DFT results

## DyCu2Pb in Fm-3m
PBEsol+U results
density of states within about 0.2 eV of the Fermi level: 1.994 states/eV per atom
mean Fermi velocity: 1.299 10⁵ m/s
spin polarisation near the Fermi level: -87.34 %
largest spin moment on one atom: 4.770 μB

## cubic Sr2VGeO6 in Fm-3m, #225
DFT (PBEsol) results
density of states within about 0.2 eV of the Fermi level: 0.426 states/eV per atom
spin polarisation near the Fermi level: 100 %
largest spin moment on one atom: 0.967 μB

## Hf6Bi2P in P-62m
DFT (PBEsol) results
density of states within about 0.2 eV of the Fermi level: 0.723 states/eV per atom

## tetragonal Zr2GeAsTe2 in P-4m2, #115
M06-SX results
density of states within about 0.2 eV of the Fermi level: 0.209 states/eV per atom

## δ-Pd2Al3, [0001]–[11-20] shear strain: +3.38%
DFT (r2SCAN) results
density of states within about 0.2 eV of the Fermi level: 0.214 states/eV per atom
energy relative to the unstrained cell: 3.953 meV/atom
shear stress: 2.385 GPa

## cubic HfWGa4 in F-43m, #216
HSE03 results
density of states within about 0.2 eV of the Fermi level: 0.668 states/eV per atom

## orthorhombic titanium monosilicide in Cmmm, #65
DFT (r2SCAN) results
density of states within about 0.2 eV of the Fermi level: 0.519 states/eV per atom
mean Fermi velocity: 4.670 10⁵ m/s

## rhombohedral PdZnO2 in R-3m, #166, [1-100]–[0001] shear strain: +3.6%
DFT (r2SCAN) results
density of states within about 0.2 eV of the Fermi level: 0.664 states/eV per atom
mean Fermi velocity: 3.789 10⁵ m/s
energy relative to the unstrained cell: 2.083 meV/atom
shear stress: 1.595 GPa

## monoclinic HgSbP in Cm, #8
DFT (LDA) results
density of states within about 0.2 eV of the Fermi level: 0.139 states/eV per atom

## rhombohedral Mg2InN in R-3m, #166
hybrid DFT (HSE06) results
density of states within about 0.2 eV of the Fermi level: 0.169 states/eV per atom
mean Fermi velocity: 6.370 10⁵ m/s
shear modulus (Hill average): 34.73 GPa
Young's modulus (Hill average): 88.49 GPa
elastic constant C11: 178.7 GPa
elastic constant C12: 43.75 GPa

## Pt3Ag in Cmmm
DFT (LDA) results
density of states within about 0.2 eV of the Fermi level: 0.852 states/eV per atom
mean Fermi velocity: 4.940 10⁵ m/s

## rhombohedral Ta2Ni3Ir in R-3m, #166
r2SCAN-L results
remark: doubtful: the average over energy may be far from the value at the Fermi level itself, and can even change the other way
density of states within about 0.2 eV of the Fermi level: 1.104 states/eV per atom

## tetragonal AgIn5 in P4/mmm, #123
DFT (r2SCAN) results
density of states within about 0.2 eV of the Fermi level: 0.425 states/eV per atom

## rhombohedral iron diboride in R-3m, #166
HSE12s+SOC results
density of states within about 0.2 eV of the Fermi level: 0.361 states/eV per atom

## tetragonal Ta2Se in P4/nmm, #129, -1.6% strain applied along the [110] axis
DFT (PBEsol) results
density of states within about 0.2 eV of the Fermi level: 0.683 states/eV per atom

## Ru2Ni in P-3m1
TM results
density of states within about 0.2 eV of the Fermi level: 1.423 states/eV per atom
mean Fermi velocity: 3.562 10⁵ m/s

## monoclinic Tl2Te5 in C2/m, #12
OFR2 results
density of states within about 0.2 eV of the Fermi level: 0.078 states/eV per atom

## cubic ScZr3O in Pm-3m, #221
DFT (r2SCAN) results
density of states within about 0.2 eV of the Fermi level: 1.004 states/eV per atom
shear modulus (Hill average): 61.82 GPa
Young's modulus (Hill average): 158.2 GPa
elastic constant C11: 181.3 GPa
elastic constant C12: 88.88 GPa
elastic constant C44: 75.12 GPa

## orthorhombic Zr2AgAuCd4 in Amm2, #38
hybrid DFT (HSE06) results
density of states within about 0.2 eV of the Fermi level: 0.445 states/eV per atom

## hexagonal VAu2 in P6/mmm, #191
optB86b-vdW results
remark: not the ground state; doubtful
density of states within about 0.2 eV of the Fermi level: 0.706 states/eV per atom
mean Fermi velocity: 3.001 10⁵ m/s

## trigonal ordered Sn0.5Ge1.5C in P3m1, #156, (0001)-plane biaxial strain: -1.6%
hybrid DFT (HSE06) results
density of states within about 0.2 eV of the Fermi level: 0.128 states/eV per atom
energy relative to the unstrained cell: 6.479 meV/atom
mean in-plane stress, positive in tension: -3.659 GPa

## trigonal MgLaNi2P2 in P-3m1, #164, (11-20)-plane biaxial strain: -0.5%
DFT (LDA) results
density of states within about 0.2 eV of the Fermi level: 0.455 states/eV per atom
energy relative to the unstrained cell: 0.571 meV/atom
mean in-plane stress, positive in tension: -1.213 GPa

## rhombohedral Nb3Mo3AgAl in R3, #146
DFT (PBEsol) results
density of states within about 0.2 eV of the Fermi level: 1.063 states/eV per atom
shear modulus (Hill average): 79.06 GPa
Young's modulus (Hill average): 210.2 GPa
elastic constant C11: 304.9 GPa
elastic constant C12: 142.6 GPa
elastic constant C13: 167.3 GPa

## monoclinic CrCuTe4 in P2/m, #10
r2SCAN+rVV10 results
density of states within about 0.2 eV of the Fermi level: 0.303 states/eV per atom
spin polarisation near the Fermi level: -20.31 %
largest spin moment on one atom: 3.131 μB